DFT results

CaMg<sub>2</sub>Bi<sub>2</sub> (No. 164) | HSE06 with spin–orbit coupling | σ/τ at zero doping and T = 300 K: 5.1e-05 ×10¹⁸ per Ω m s | σ/τ at zero doping and T = 600 K: 0.029 ×10¹⁸ per Ω m s | σ/τ at zero doping and T = 900 K: 0.32 ×10¹⁸ per Ω m s
alpha-WO<sub>3</sub> (No. 129) | HSE06 with spin–orbit coupling | intrinsic electrical conductivity in the a direction divided by the relaxation time at 900 K: 0.00089 ×10¹⁸ per Ω m s
Al<sub>2</sub>CO (No. 166) | HSE06 with spin–orbit coupling | intrinsic electrical conductivity in the a direction divided by the relaxation time at 900 K: 0.00013 ×10¹⁸ per Ω m s | intrinsic electrical conductivity in the c direction divided by the relaxation time at 900 K: 0.00015 ×10¹⁸ per Ω m s
CaAgSeF (P4/nmm) | r2SCAN with spin–orbit coupling | intrinsic electrical conductivity in the a direction divided by the relaxation time at 900 K: 0.00088 ×10¹⁸ per Ω m s | intrinsic electrical conductivity in the c direction divided by the relaxation time at 900 K: 0.00043 ×10¹⁸ per Ω m s